compound; space group; method; result; experimental value
rhombohedral cesium uranium plutonium oxide Cs2U3PuO12; R-3m; r2SCAN+U; site moments (Pu) 3.54 μB; -
orthorhombic lanthanum copper telluride La4CuTe3; Cmmm; r2SCAN+rVV10; site moments (Cu) 0.09 μB; -
tetragonal francium copper manganese chloride Fr2CuMnCl6; I4/mmm; r2SCAN+U+rVV10; "site moments (Cu) -0.50 μB; site moments (Mn) 4.30 μB"; -
monoclinic cesium thallium vanadium chloride CsTlVCl6; C2; r2SCAN+U+rVV10; site moments (V) 1.01 μB; -
Mn2Pd9Ga; P4/mmm; r²SCAN; site moments (Mn) 4.16 μB; -
monoclinic strontium indium phosphide Sr4InP; C2/c; r²SCAN; site moments (In) 0.09 μB; -
cubic chromium iron germanide CrFe12Ge3; Pm-3m; r²SCAN; "site moments (Cr) -2.31 μB; site moments (Ge) -0.06 μB"; -
monoclinic Sr5Cu intermetallic; Cm; r²SCAN; site moments (Cu) 0.04 μB; -
monoclinic cesium mercury uranium telluride Cs2HgU2Te6; C2/m; r2SCAN+rVV10; site moments (U) 2.23 μB; -
rhombohedral HfZr3Fe8 intermetallic; R3m; r²SCAN; site moments (Hf) -0.61 μB; -
hexagonal YSc6Mg intermetallic; P-6m2; r²SCAN; "site moments (Y) 0.28 μB; site moments (Mg) 0.09 μB"; -
monoclinic yttrium manganese protactinium oxide YMn2PaO8; C2; r2SCAN+U; site moments (Pa) 0.04 μB; -
HfCrC; P-62m; r²SCAN; "site moments (Hf) -0.11 μB; site moments (Cr) 1.52 μB"; -
orthorhombic cerium iron hydride CeFeH5; Immm; r²SCAN; site moments (Fe) -0.38 μB; -
hexagonal YScGa intermetallic; P-62m; r²SCAN; "site moments (Y) 0.23 μB; site moments (Sc) 0.35 μB"; -
tetragonal FePd3 intermetallic; I4/mmm; r²SCAN; site moments (Fe) 3.52 μB; FePd3 (Cu3Au type, Pm-3m): ordered moment = 2.73 μB (for Fe, 300 K, neutron diffraction and magnetization)
cubic Cr2GeS4; Fd-3m; r²SCAN; "site moments (Cr) 2.90 μB; site moments (S) -0.11 μB"; -
Ba2Ag3Ga; Imm2; r²SCAN; "site moments (Ba) 0.03 μB; site moments (Ga) 0.11 μB"; -
orthorhombic VNi5Rh2 intermetallic; Pbam; r²SCAN; "site moments (V) -0.58 μB; site moments (Rh) 0.39 μB"; -
SrFePuO6; P-31c; r2SCAN+U; "site moments (Fe) 3.96 μB; site moments (Pu) 1.29 μB"; -
tetragonal Fe3Ir intermetallic; P4/mmm; r²SCAN; site moments (Ir) 0.84 μB; -
monoclinic cesium rubidium uranium oxide Cs3Rb2UO6; C2/m; r²SCAN; site moments (U) 0.05 μB; -
WCo7; Fm-3m; r²SCAN; site moments (W) -0.37 μB; -
orthorhombic copper manganese chromium sulfide CuMnCrS4; Imma; r²SCAN; "site moments (Cu) -0.12 μB; site moments (Mn) 3.25 μB; site moments (Cr) 2.70 μB"; -
Na2CeNpBr8; P-1; r2SCAN+U; "site moments (Ce) 1.01 μB; site moments (Np) 3.74 μB"; -
orthorhombic Ba2TeBr2F; Ibam; r2SCAN+rVV10; site moments (Te) 0.06 μB; -
Eu3CmV4O16; C222; r²SCAN; site moments (Cm) 6.41 μB; -
monoclinic thallium silver plutonium bromide TlAgPuBr5; C2/c; r2SCAN+U; site moments (Pu) 4.81 μB; -
monoclinic La4CoAg2 intermetallic; C2/m; r²SCAN; site moments (Co) 0.51 μB; -
rhombohedral silver neptunium iodide Ag3NpI8; R-3m; r2SCAN+rVV10; "site moments (Ag) -0.08 μB; site moments (Np) 3.17 μB"; -
CuCr2S4; Fd-3m; r²SCAN; "site moments (Cu) -0.20 μB; site moments (Cr) 2.68 μB; site moments (S) -0.14 μB"; -
quadruple perovskite AgCu3V4O12; -; r²SCAN; "site moments (Ag) 0.03 μB; site moments (Cu) 0.48 μB; site moments (V) -0.53 μB; site moments (O) 0.10 μB"; -